compound & symmetry & method & remark & result \\
\hline
CeCu3Cl8 & C2/m & r2SCAN+rVV10 & - & magnetization 0.042 T; spin polarization P at the Fermi energy -100 % \\
Ca3Al3Sn2TaO14 & P321 & HSE06 hybrid DFT & - & average volume per atom 13 Å³/atom \\
amorphous Zn12Sn11.2In9.6Ga7.2O59.8 & - & r2SCAN+rVV10 & a learned potential made the glass & Cahill minimum lattice thermal conductivity at room temperature 0.95 W m⁻¹ K⁻¹; high-temperature k_min from the Cahill model 1.1 W m⁻¹ K⁻¹; longitudinal sound velocity 5.09 km/s; shear wave speed 2.56 km/s \\
cupric oxide & #131 & GW (G₀W₀@r2SCAN) & - & Z_VBM 0.66; spectral weight of the quasiparticle peak at the CBM 0.63 \\